DFT results

triclinic Cr<sub>2</sub>Na<sub>2</sub>O<sub>8</sub>Pd [P-1] by DFT (r2SCAN) → effective mass of holes in the a direction 1.7 m₀, effective mass of holes at 16° to the ac-plane normal 16 m₀, hole effective mass m<sub>h</sub>* at 16° from [001] 24 m₀
monoclinic CCl<sub>18</sub>Rb<sub>4</sub>Zr<sub>6</sub> [C2/m] by r²SCAN+rVV10 → hole effective mass m<sub>h</sub>* at 7° from [001] 9.2 m₀, effective hole mass along a direction tilted 7° from the normal to the b–c plane 24 m₀, b-axis hole effective mass 39 m₀
YAtCl2 [C2/m] by r²SCAN+rVV10 → hole effective mass m<sub>h</sub>* at 2° from [001] 2.7 m₀, effective hole mass along a direction tilted 2° from the normal to the b–c plane 9.2 m₀, b-axis hole effective mass 27 m₀
tetragonal GdO<sub>4</sub>Pu [I4<sub>1</sub>/amd] by DFT (r2SCAN) → hole eff. mass (ab plane) 1.5 m₀, c-axis hole effective mass 1.1 m₀
trigonal I<sub>6</sub>NpV [P-31m] by r²SCAN+U+rVV10 → hole eff. mass (ab plane) 7.2 m₀, c-axis hole effective mass 5.0 m₀
triclinic (NH<sub>4</sub>)<sub>2</sub>Mn(H<sub>2</sub>P<sub>2</sub>O<sub>7</sub>)<sub>2</sub>·2H<sub>2</sub>O [P-1] by r²SCAN+U+rVV10 → b-axis hole effective mass 16 m₀
Na2NpI6 [R-3] by r²SCAN+rVV10 → hole eff. mass (ab plane) 11 m₀, c-axis hole effective mass 4.2 m₀
tetragonal Br<sub>7</sub>Cs<sub>2</sub>InSn<sub>2</sub> [I4/mmm] by r²SCAN+rVV10 → hole eff. mass (ab plane) 0.12 m₀
GeB2S4 [Cccm] by DFT (r2SCAN) → effective mass of holes in the a direction 0.38 m₀, c-axis hole effective mass 0.44 m₀, b-axis hole effective mass 4.0 m₀
trigonal Al<sub>2</sub>C<sub>2</sub>Sr [P-3m1] by DFT (r2SCAN) → hole eff. mass (ab plane) 0.66 m₀, c-axis hole effective mass 1.4 m₀
orthorhombic Ag<sub>2</sub>F<sub>8</sub>HfSr [Pmmm] by DFT (r2SCAN) → b-axis hole effective mass 7.3 m₀
trigonal Rb<sub>3</sub>CmSb<sub>2</sub>O<sub>6</sub> [P-3m1] by DFT (r2SCAN) → hole eff. mass (ab plane) 1.8 m₀, c-axis hole effective mass 14 m₀
orthorhombic cesium tetrafluoroaurate [Immm] by DFT (r2SCAN) → b-axis hole effective mass 1.8 m₀, effective mass of holes in the a direction 2.1 m₀
monoclinic FHfN [P2<sub>1</sub>/c] by DFT (r2SCAN) → c-axis hole effective mass 0.47 m₀, b-axis hole effective mass 0.75 m₀
tetragonal BiCu<sub>2</sub>InSe<sub>4</sub> [I-42m] by r²SCAN+rVV10 → hole eff. mass (ab plane) 1.4 m₀, c-axis hole effective mass 1.5 m₀
tetragonal Cl<sub>6</sub>Cs<sub>2</sub>CuMn [P4/nmm] by r²SCAN+U+rVV10 → hole eff. mass (ab plane) 1.8 m₀, c-axis hole effective mass 0.44 m₀
MgMn4O8 [C2/m] by r²SCAN+U → hole effective mass at 12° from the normal to the ab plane 1.6 m₀, b-axis hole effective mass 3.9 m₀, m<sub>h</sub> at 12° to [100] 40 m₀
monoclinic C<sub>12</sub>H<sub>21</sub>NO<sub>3</sub>S [P2<sub>1</sub>] by r²SCAN+rVV10 → m<sub>h</sub> at 26° to [100] 3.2 m₀, hole effective mass along a direction 3° from [101] 6.4 m₀, b-axis hole effective mass 14 m₀
monoclinic Ag<sub>2</sub>ErS<sub>4</sub>Tm [P2/m] by r²SCAN+rVV10 → hole effective mass at 7° from the normal to the ab plane 0.55 m₀, m<sub>h</sub> at 7° to [100] 0.70 m₀, b-axis hole effective mass 0.72 m₀
monoclinic Bi<sub>3</sub>FeO<sub>7</sub> [P2<sub>1</sub>] by r²SCAN+U → hole effective mass m<sub>h</sub>* at 5° from [001] 1.1 m₀, b-axis hole effective mass 1.1 m₀, effective hole mass along a direction tilted 5° from the normal to the b–c plane 8.1 m₀
monoclinic CuLi<sub>4</sub>O<sub>3</sub> [Cc] by DFT (r2SCAN) → effective hole mass along a direction tilted 5° from the normal to the b–c plane 1.9 m₀, b-axis hole effective mass 6.0 m₀, hole effective mass m<sub>h</sub>* at 5° from [001] 20 m₀
monoclinic Cl<sub>5</sub>NaRu [C2/c] by r²SCAN+rVV10 → hole effective mass along a direction 18° from [10−1] 3.8 m₀, hole effective mass along a direction 10° from [101] 6.8 m₀, b-axis hole effective mass 12 m₀
orthorhombic BrCl<sub>3</sub>Th [Cmcm] by r²SCAN+rVV10 → c-axis hole effective mass 2.5 m₀, b-axis hole effective mass 6.4 m₀, effective mass of holes in the a direction 14 m₀
monoclinic Tl<sub>2</sub>CmP<sub>2</sub>S<sub>7</sub> [C2/m] by r²SCAN+rVV10 → b-axis hole effective mass 0.49 m₀, effective hole mass along a direction tilted 5° from the normal to the b–c plane 4.5 m₀, hole effective mass m<sub>h</sub>* at 5° from [001] 7.1 m₀